Simulation summary

| crystal | space group | case | method | theoretical minimum direct band gap [eV] |
|---|---|---|---|---|
| La2O2Te | I4/mmm | +2.25% uniaxial strain along [110], other dimensions held | HSE06 hybrid DFT | 2.988 |
| Cd3Zn2S3Te2 | #160 | - | HSE06 hybrid DFT | 0.743 |